RhMn₂Si (space group No. 119) by r²SCAN + SOC => orbital moments (spins along b, Rh) 0.012 μB
VInTe₃ (space group No. 11) by r²SCAN + SOC => orbital moments (spins along [0.18 0 1], V) -0.017 μB, orbital moments (spins along b, V) -0.039 μB
Ir₅FeW₄ (space group No. 123) by r²SCAN + SOC => orbital moments (spins along [110], Fe) 0.093 μB
VAgCl₅ (space group No. 15) by r²SCAN + SOC => orbital moments (spins along [0.15 0 1], V) -0.008 μB, orbital moments (spins along b, V) -0.012 μB